Calculated properties

## C3 Ge4 Si5 (P3m1)
r²SCAN results
cell volume: 190.7 Å³
number of formula units Z: 1

## Pb2SnSe2Te (Imm2)
PET-OMat-S (machine-learned potential) results
cell volume V (12 atoms): 374.7 Å³

## Cd4Se3Te (Pmm2)
PET-MAD-S 1.6 (machine-learned potential) results
volume of the conventional unit cell: 243.1 Å³
number of formula units Z: 1
volume per atom: 30.38 Å³

## Al1 Ga1 In2 O6 (Cm)
PBE results
volume of the unit cell (20 atoms): 238.0 Å³

## Sb2O3 (P21/c)
LDA results
conventional cell volume: 303.0 Å³
number of formula units Z: 4

## Ga3AlN3P (P3m1)
r²SCAN results
unit cell volume: 105.9 Å³
number of formula units Z: 1
volume per atom: 13.24 Å³

## ZnSn2Se3 (I4/mmm)
PET-OMat-S (machine-learned potential) results
cell volume V: 309.6 Å³
number of formula units Z: 2

## Cl6 Fr2 Np1 (P-3m1)
r²SCAN+rVV10 results
conventional cell volume: 293.8 Å³
number of formula units Z: 1

## Au1 Na4 P2 Rb1 (R-3m)
r²SCAN results
unit cell volume (hexagonal axes, 24 atoms): 617.1 Å³
volume per atom: 25.71 Å³

## Au2 C3 Ta6 (R-3m)
r²SCAN results
unit cell volume (hexagonal axes, Z = 6): 960.3 Å³

## Al1 In3 N3 Sb1 (Pm)
PBEsol results
volume of the conventional unit cell: 153.1 Å³
number of atoms in the cell: 8

## Al1 Ga1 N4 Sc2 (P4/mmm)
PBEsol results
conventional cell volume (8 atoms): 81.29 Å³

## B3 C1 Sc2 (Imm2)
PBEsol results
unit cell volume: 110.9 Å³
number of formula units Z: 2

## Mo2 S1 Se3 (P3m1)
GFN1-xTB (tight binding) results
remark: doubtful: it relaxed to a cell whose proportions differ from the given one's by over 8%
conventional cell volume: 117.6 Å³
number of atoms in the cell: 6

## O1 Zn1 (I4/m)
r²SCAN results
volume of the unit cell: 224.3 Å³
number of formula units Z: 8
volume per atom: 14.02 Å³

## Co1 Fe1 Pt2 (P4/mmm)
HSE12s results
unit cell volume: 56.82 Å³
number of formula units Z: 1

## Co2 Si6 Ti1 (P-3m1)
PET-OMat-S (machine-learned potential) results
conventional cell volume: 127.3 Å³
number of atoms in the cell: 9

## Nb3 O9 Sr2 (P4/mmm)
r²SCAN results
conventional cell volume: 190.0 Å³
number of formula units Z: 1

## Ga1 Pt2 Ti1 (P6$_{3}$/mmc)
r²SCAN results
volume of the conventional unit cell (Z = 2): 127.9 Å³
volume per atom: 15.99 Å³

## Cu1 Ga1 Hg2 Te4 (I-42m)
r²SCAN+rVV10 results
cell volume (16 atoms): 489.8 Å³
volume per atom: 30.61 Å³

## HfZr3O (R3)
r²SCAN results
volume of the conventional unit cell (hexagonal axes): 850.5 Å³
number of atoms in the cell: 45
volume per atom: 18.90 Å³

## Nb2TaMo (Fm-3m)
PBEsol results
unit cell volume (Z = 4): 269.6 Å³
volume per atom: 16.85 Å³

## Cu1 Li2 O2 (C2/m)
r²SCAN results
unit cell volume (10 atoms): 91.40 Å³

## As1 Ga3 Sb2 (P6$_{3}$mc)
r²SCAN results
unit cell volume (12 atoms): 321.7 Å³
volume per atom: 26.81 Å³

## Na4IrO4 (I4/m)
LDA results
unit cell volume: 225.6 Å³
number of formula units Z: 2

## Hf1 Si8 Ti3 (C222)
PET-MAD-S 1.6 (machine-learned potential) results
unit cell volume (24 atoms): 347.2 Å³

## C2 Cd3 O6 (P-1)
r²SCAN results
unit-cell volume: 312.4 Å³
number of atoms in the cell: 22
volume per atom: 14.20 Å³

## Ge2 Ho2 Sc1 (P4/mbm)
r²SCAN results
volume of the conventional unit cell: 224.1 Å³
number of formula units Z: 2

## Co1 Fe3 Mn1 Ni3 (Imm2)
MACE-MPA-0 (machine-learned potential) results
volume of the unit cell (16 atoms): 184.1 Å³
volume per atom: 11.51 Å³

## Nb1 O1 (Pm-3m)
r²SCAN results
unit cell volume: 75.05 Å³
number of atoms in the cell: 6

## KScPb2S6 (Amm2)
MACE-MPA-0 (machine-learned potential) results
volume of the conventional unit cell: 674.2 Å³
number of atoms in the cell: 20

## Ni2Ge (Pnma)
r²SCAN results
volume of the unit cell (12 atoms): 138.7 Å³